Calculated properties

| formula | symmetry | case | theory | molar heat capacity at constant volume at 298 K (harmonic, r²SCAN) [J/(mol K)] |
|---|---|---|---|---|
| monoclinic Ge1 O5 Sr1 Zr1 | C2/c, no. 15 | element: Sr | r2SCAN, harmonic, at constant volume | 152.8 |
| rhombohedral intermetallic Li4ZnGa2 | R-3m, no. 166 | - | r2SCAN, harmonic, at constant volume | 154.0 |